Computed values

When monoclinic Au5SbS4 in No. 9 is calculated with r2SCAN+rVV10, the unit cell volume (Z = 16) is 3627 Å³. We ran r2SCAN+rVV10 on rhombohedral GaMg2SbO6 in No. 146 and found that its conventional cell volume (hexagonal axes, Z = 3) is 313.5 Å³. We ran PBE on cubic Mn4YAs12 in No. 204 and found that its volume of the unit cell is 607.9 Å³ and its number of formula units Z is 2. We ran MS2 on orthorhombic AlGaAsSb in No. 25 and found that its volume of the unit cell is 103.0 Å³, its number of formula units Z is 1 and its volume per atom is 25.75 Å³. We ran r²SCAN on orthorhombic VCo2SiGe in No. 63 and found that its unit-cell volume is 263.6 Å³ and its number of formula units Z is 4. We ran LDA+U on hexagonal Al2CuAgO4 in No. 187 and found that its unit cell volume (Z = 1) is 81.11 Å³. When cubic PdPtZr6 in No. 200 is calculated with HSE12s, the unit-cell volume (Z = 1) is 162.3 Å³ and the volume per atom is 20.28 Å³. We ran r²SCAN on tetragonal Ni2BaSi2N in No. 139 and found that its unit-cell volume is 185.9 Å³, its number of atoms in the cell is 12 and its volume per atom is 15.49 Å³. We ran LDA on KLaSn2O6 in P4/mmm and found that its cell volume is 130.2 Å³ and its number of atoms in the cell is 10. When rhombohedral LuLiSe2 in No. 166 is calculated with r²SCAN, the volume of the unit cell (hexagonal axes, Z = 3) is 265.9 Å³. When Fe5Si in Cmmm is calculated with r²SCAN, the volume of the unit cell is 138.7 Å³, the number of formula units Z is 2 and the volume per atom is 11.56 Å³. We ran r2SCAN+rVV10 on tetragonal Au4PdCs6H18 in No. 121 and found that its unit-cell volume (Z = 2) is 1060 Å³ and its volume per atom is 18.28 Å³. We ran PBE on orthorhombic CoMgO2 in No. 31 and found that its conventional cell volume (Z = 2) is 97.36 Å³. When cubic WKO3 in No. 221 is calculated with PBEsol, the conventional cell volume (Z = 1) is 60.04 Å³. When triclinic C8H28Cu2N12O6S6 in No. 2 is calculated with r2SCAN+rVV10, the cell volume V is 625.0 Å³ and the number of atoms in the cell is 62. We ran PET-MAD-S 1.6+D3(BJ) (machine-learned potential) on Ge2TeS3 in C2 and found that its unit cell volume is 314.4 Å³ and its number of formula units Z is 2. When tetragonal AgPd2Fe in No. 123 is calculated with r²SCAN, the conventional cell volume is 59.92 Å³ and the number of formula units Z is 1. We ran r²SCAN on rhombohedral BiSc2As in No. 166 and found that its unit cell volume (hexagonal axes, 12 atoms) is 283.7 Å³. When tetragonal BiNi2NaF8 in No. 97 is calculated with PBE+U, the unit cell volume is 316.6 Å³ and the number of formula units Z is 2. We ran PBEsol on rhombohedral BAlN2 in No. 160 and found that its volume of the conventional unit cell (hexagonal axes, 12 atoms) is 98.39 Å³. We ran PET-MAD-S 1.6 (machine-learned potential) on InGaAsSb in P3m1 and found that its volume of the conventional unit cell is 115.2 Å³ and its number of formula units Z is 1. When tetragonal SnAl2Ga2 in No. 127 is calculated with r²SCAN, the cell volume V is 190.9 Å³ and the number of atoms in the cell is 10. We ran LAK on InSb2S4Cl in C2/m and found that its cell volume V (Z = 4) is 842.9 Å³. When RbLaSeTe in R3m is calculated with r²SCAN, the volume of the conventional unit cell (hexagonal axes, 12 atoms) is 452.0 Å³ and the volume per atom is 37.67 Å³.